| Crystal | Symmetry | Functional | Bulk modulus [GPa] | expt. |
|---|---|---|---|---|
| cubic Ca2NiSbO6 | Fm-3m | DFT (PBEsol) | 170 | - |
| monoclinic TaWS4 | Pm | r2SCAN+rVV10 | 59 | - |
| cubic Cr3Si | Pm-3n | r2SCAN meta-GGA | 147 | - |
| TaMnAl | Imma | r2SCAN meta-GGA | 149 | - |
| C5H16CdCl2O9P2 | P-1 | r2SCAN+rVV10 | 15 | - |
| YScSb | P4/nmm | r2SCAN meta-GGA | 73 | - |
| cubic Ba4Pt | Pm-3m | DFT (PBEsol) | 20 | - |
| BaNiSn2Ge | I4mm | r2SCAN meta-GGA | 67 | - |
| orthorhombic LaPd2Ga | Pnma | r2SCAN meta-GGA | 100 | - |
| tetragonal SrVO3 | I4/mcm | r2SCAN+U | 176 | - |
| tetragonal AgAu2Zn2 | P4/mbm | r2SCAN meta-GGA | 120 | - |
| hexagonal TiRhAl | P-62m | r2SCAN meta-GGA | 173 | - |
| monoclinic Ca3(SeO4)(TeO3)2 | P21 | r2SCAN meta-GGA | 47 | - |
| tetragonal MgNbGa2 | P4/mmm | r2SCAN meta-GGA | 109 | - |
| monoclinic CuC10N3H9Cl2 | C2 | r2SCAN+rVV10 | 15 | - |
| orthorhombic ScInAuAl | Pmmm | DFT (PBEsol) | 100 | - |
| La3Pd7Au2 | R-3m | r2SCAN meta-GGA | 122 | - |
| tetragonal Pt9GaSn2 | P4/mmm | r2SCAN meta-GGA | 228 | - |
| tetragonal BaAg2SiS4 | I-42m | DFT (PBEsol) | 57 | - |
| LaRu4P12 | Im-3 | r2SCAN meta-GGA | 174 | bulk modulus 172 GPa (filled skutterudite) |
| monoclinic Sc5Se5S2 | C2/m | r2SCAN meta-GGA | 80 | - |
| Rb2TeCl2F4 | P-1 | r2SCAN meta-GGA | 12 | - |
| tetragonal MgGaCrO4 | P4122 | r2SCAN+U | 186 | - |
| monoclinic Cu2CoO4 | C2/m | r2SCAN meta-GGA | 178 | - |